{"formula": "Hf3PdAu2Al3", "sg": "R3m", "case": "no spin", "xc": "r2SCAN meta-GGA", "density [g/cm³]": 10.85, "cohesive energy [eV/atom]": 5.13, "states at Fermi level [per eV per atom]": 0.55}
{"formula": "CuNiO(PO4)", "sg": "C2/m", "xc": "r2SCAN meta-GGA", "density [g/cm³]": 4.32, "energy above competing phases [meV/atom]": 28, "cohesive energy [eV/atom]": 4.82}
{"formula": "Mg2Hg intermetallic", "sg": "Pnma", "xc": "GGA-PBE", "density [g/cm³]": 6.38, "energy above competing phases [meV/atom]": -17, "cohesive energy [eV/atom]": 1.27, "states at Fermi level [per eV per atom]": 0.38}
{"formula": "AgAuF4", "sg": "C2/m", "xc": "r2SCAN meta-GGA", "density [g/cm³]": 6.49, "energy above competing phases [meV/atom]": 35, "cohesive energy [eV/atom]": 2.89}
{"formula": "cesium rubidium fluoride (CsRbF2)", "sg": "P4/mmm", "xc": "GGA-PBEsol", "density [g/cm³]": 4.351, "mean distance to the nearest neighbour [Å]": 2.900, "mean distance from Cs to its 6 nearest neighbours [Å]": 2.903, "mean distance from Rb to its 6 nearest neighbours [Å]": 2.903}
{"formula": "YZrNi2", "sg": "P21/m", "xc": "r2SCAN meta-GGA", "density [g/cm³]": 6.78, "energy above competing phases [meV/atom]": 7, "cohesive energy [eV/atom]": 5.19, "states at Fermi level [per eV per atom]": 0.68}
{"formula": "CdCrO3(SO4)", "sg": "P21", "xc": "r2SCAN meta-GGA", "density [g/cm³]": 3.12, "cohesive energy [eV/atom]": 4.30}
{"formula": "KZnAs", "sg": "P63/mmc", "xc": "GGA-PBE", "density [g/cm³]": 3.64, "energy above competing phases [meV/atom]": -92, "cohesive energy [eV/atom]": 2.13}
{"formula": "Heusler MgPd2In", "xc": "r2SCAN meta-GGA", "density [g/cm³]": 8.81, "energy above competing phases [meV/atom]": -15, "cohesive energy [eV/atom]": 3.78, "states at Fermi level [per eV per atom]": 0.35}
{"formula": "iron indium oxide (Fe2InO4)", "sg": "C2/m", "xc": "r2SCAN meta-GGA", "density [g/cm³]": 5.84, "energy above competing phases [meV/atom]": 43, "cohesive energy [eV/atom]": 4.94}
{"formula": "manganese titanium oxide (Mn2TiO5)", "sg": "Cc", "xc": "r2SCAN+U", "density [g/cm³]": 4.69}
{"formula": "gadolinium ruthenium boride (GdRu3B2)", "sg": "P6/mmm", "xc": "GGA-PBE", "density [g/cm³]": 10.02, "energy above competing phases [meV/atom]": -5, "cohesive energy [eV/atom]": 6.52, "states at Fermi level [per eV per atom]": 0.62}
{"formula": "SrPtZn", "sg": "Pnma", "xc": "r2SCAN+rVV10", "density [g/cm³]": 9.01, "energy above competing phases [meV/atom]": -26, "cohesive energy [eV/atom]": 4.00, "states at Fermi level [per eV per atom]": 0.30}
{"formula": "cobalt nickel boride (CoNiB)", "sg": "P4/mbm", "xc": "r2SCAN meta-GGA", "density [g/cm³]": 8.28, "states at Fermi level [per eV per atom]": 0.46}
{"formula": "barium tantalum iridium boride (BaTaIr5B2)", "sg": "I4/mmm", "xc": "GGA-PBE", "density [g/cm³]": 14.40, "energy above competing phases [meV/atom]": 14, "cohesive energy [eV/atom]": 7.15, "states at Fermi level [per eV per atom]": 0.34}
{"formula": "lithium lanthanum tin phosphide (LiLaSnP2)", "sg": "R-3m", "xc": "r2SCAN meta-GGA", "density [g/cm³]": 4.57, "energy above competing phases [meV/atom]": 31, "cohesive energy [eV/atom]": 4.05}
{"formula": "lithium manganese nickel silicide (LiMnNiSi)", "sg": "F-43m", "xc": "r2SCAN meta-GGA", "density [g/cm³]": 5.31, "cohesive energy [eV/atom]": 3.92, "states at Fermi level [per eV per atom]": 0.161}
{"formula": "silver manganese iron chloride (AgMnFeCl6)", "sg": "R3", "xc": "r2SCAN+U+rVV10", "density [g/cm³]": 3.59, "energy above competing phases [meV/atom]": 45}
{"formula": "ThAlCN", "sg": "Cmcm", "xc": "r2SCAN+rVV10", "density [g/cm³]": 8.61, "cohesive energy [eV/atom]": 6.71, "states at Fermi level [per eV per atom]": 0.074}
{"formula": "calcium zinc selenide (CaZnSe2)", "sg": "P3m1", "xc": "GGA-PBEsol", "density [g/cm³]": 3.925, "mean distance to the nearest neighbour [Å]": 2.530, "lattice constant a [Å]": 4.222, "lattice constant c [Å]": 7.220, "mean distance from the Ca site to its 4 nearest neighbours [Å]": 2.755}
{"formula": "NiMn(TeO3)2", "sg": "P21/c", "xc": "r2SCAN+U", "density [g/cm³]": 6.20, "energy above competing phases [meV/atom]": 50}
{"formula": "KSbTe2", "sg": "R-3m", "xc": "r2SCAN+rVV10", "density [g/cm³]": 4.91, "energy above competing phases [meV/atom]": -15, "cohesive energy [eV/atom]": 2.78}
{"formula": "iron cobalt phosphide (Fe3CoP4)", "sg": "Pmc21", "xc": "r2SCAN meta-GGA", "density [g/cm³]": 6.45, "energy above competing phases [meV/atom]": 12, "cohesive energy [eV/atom]": 4.48, "states at Fermi level [per eV per atom]": 0.18}
{"formula": "Zr3Ni2RhAl3", "sg": "P-62m", "xc": "r2SCAN meta-GGA", "density [g/cm³]": 6.48, "cohesive energy [eV/atom]": 5.47, "states at Fermi level [per eV per atom]": 0.574}